DFT results

When a neutral vacancy on the Sr sublattice in strontium metavanadate (space group Pnma) (Sr-rich) is calculated with r2SCAN meta-GGA, the variation of the total magnetic moment is 0.0 μB. We ran r2SCAN meta-GGA on a neutral Zr vacancy in ZrF4 (space group P42/m) (Zr-rich) and found that its variation of the total magnetic moment is 0.0 μB. We ran r²SCAN+U on a neutral vacancy on the vanadium sublattice in iron tetrapolyvanadate (space group P2₁/c) (4e (0.25, 0.22, 0.67), V-rich environment) and found that its variation of the total magnetic moment is 1 μB. When a neutral vacancy on the Cr sublattice in YCrTeO₆ (space group P-31c) (Cr-rich) is calculated with r²SCAN+U, the variation of the total magnetic moment is 2 μB. When a neutral vacancy on the O sublattice in AlMoO₃ (aluminum molybdenum oxide) (space group P2₁/m) (2e (0.26, 0.25, 0.39), O-rich environment) is calculated with r²SCAN+U, the variation of the total magnetic moment is 0.0 μB. We ran r²SCAN+rVV10 on a neutral vacancy on the Mg sublattice in ordered Mg₀.₂₅Cd₀.₇₅Se (space group P-43m) (Mg-rich) and found that its variation of the total magnetic moment is 0.0 μB. We ran r²SCAN+U on a neutral vacancy on the O sublattice in farringtonite-type cobaltous phosphate (space group P2₁/c) (4e (0.28, 0.64, 0.45), O-rich environment) and found that its variation of the total magnetic moment is 0.0 μB. When a neutral O vacancy in V3O7 (space group C2/c) (site 8f at 0.1 0.24 0.59, O-rich) is calculated with r²SCAN+U, the variation of the total magnetic moment is 2 μB.